Calculated properties

Zn4SSe2Te (Pmm2) | PW91 | unit cell volume: 197.6 Å³ | number of formula units Z: 1 | volume per atom: 24.70 Å³
InGaSTe (Fmmm) | PBEsol | unit cell volume: 812.8 Å³ | number of formula units Z: 8